NiPt (I4<sub>1</sub>/amd), (001)-oriented surface, t<sub>film</sub> = 9.5 Å by PBEsol+DMFT -> linear specific heat coefficient γ 16.990 mJ/(mol K²)
NiAs-type manganese antimonide (MnSb) by r2SCAN meta-GGA -> S<sub>vib</sub> at 50 K 9.6 J/(mol K), S<sub>vib</sub> at 100 K 28.8 J/(mol K), S<sub>vib</sub> at 200 K 57.6 J/(mol K), S<sub>vib</sub> at 298 K 76.4 J/(mol K), S<sub>vib</sub> at 600 K 110.6 J/(mol K), S<sub>vib</sub> at 1000 K 135.8 J/(mol K) [measured: standard entropy = 92.5 J/(mol K) (hexagonal, 298 K)]
Sm2Co3Ga9 (Cmcm) by PBEsol+DMFT at 600 K with a fixed double counting (remark: 4f levels left out) -> share of the density of states projected onto magnetic ions at the poorer gap edge in dynamical mean-field theory (0 if there is no gap or a wide band sets it) 0.00 %, electronic heat capacity coefficient by DMFT 19.5 mJ/(mol K²)
Zr<sub>2</sub>AgZn (P4mm) by r2SCAN meta-GGA -> energy above hull (E<sub>hull</sub>) 90 meV atom⁻¹, E<sub>coh</sub> 4.06 eV atom⁻¹, total density of states (TDOS) at E<sub>F</sub> 0.49 per eV per atom, unrenormalised electronic heat capacity coefficient 4.60 mJ/(mol K²), density 7.59 g/cm3
TiMoB (Cmcm) by r2SCAN, harmonic -> r2SCAN ratio of the top to the bottom of the first phonon gap (1 if gapless) 1.33, zero-point energy (r2SCAN) 66.3 meV atom⁻¹, S<sub>vib</sub>(298 K, r2SCAN) 53.7 J/(mol K)
Fe<sub>2</sub>TlS<sub>2</sub> (I4/mmm) by PBEsol+DMFT -> linear specific heat coefficient γ 4.405 mJ/(mol K²)
ZnCrIrO6 (P42nm) by r2SCAN meta-GGA -> S<sub>vib</sub> at 50 K 7.2 J/(mol K), S<sub>vib</sub> at 100 K 31.5 J/(mol K), S<sub>vib</sub> at 200 K 96.3 J/(mol K), S<sub>vib</sub> at 298 K 155.7 J/(mol K), S<sub>vib</sub> at 600 K 288.9 J/(mol K), S<sub>vib</sub> at 1000 K 397.8 J/(mol K)
Ca<sub>2</sub>GaIrO<sub>6</sub> (P2<sub>1</sub>/c) by r2SCAN meta-GGA -> S<sub>vib</sub> at 50 K 8 J/(mol K), S<sub>vib</sub> at 100 K 42 J/(mol K), S<sub>vib</sub> at 200 K 124 J/(mol K), S<sub>vib</sub> at 298 K 195 J/(mol K), S<sub>vib</sub> at 600 K 348 J/(mol K), S<sub>vib</sub> at 1000 K 470 J/(mol K)
MnFe<sub>2</sub>Ir (P4/mmm) by r2SCAN meta-GGA -> energy above hull (E<sub>hull</sub>) 51 meV atom⁻¹, E<sub>coh</sub> 5.11 eV atom⁻¹, total density of states (TDOS) at E<sub>F</sub> 0.47 per eV per atom, unrenormalised electronic heat capacity coefficient 4.44 mJ/(mol K²), density 11.6 g/cm3, formation energy per atom including spin-orbit coupling -0.191 eV atom⁻¹
MnPd<sub>3</sub>Cu<sub>3</sub> (P6<sub>3</sub>/m) by r2SCAN meta-GGA -> energy above hull (E<sub>hull</sub>) 88 meV atom⁻¹, E<sub>coh</sub> 4.06 eV atom⁻¹, total density of states (TDOS) at E<sub>F</sub> 0.28 per eV per atom, unrenormalised electronic heat capacity coefficient 4.62 mJ/(mol K²), density 9.91 g/cm3
V<sub>12</sub>NiGe<sub>3</sub> (Pmmm) by r2SCAN meta-GGA -> energy above hull (E<sub>hull</sub>) 15 meV atom⁻¹, E<sub>coh</sub> 4.84 eV atom⁻¹, total density of states (TDOS) at E<sub>F</sub> 1.14 per eV per atom, unrenormalised electronic heat capacity coefficient 43.2 mJ/(mol K²), density 7.03 g/cm3
Ni<sub>2</sub>Au (P-3m1) by PBEsol+DMFT -> linear specific heat coefficient γ 59.22 mJ/(mol K²)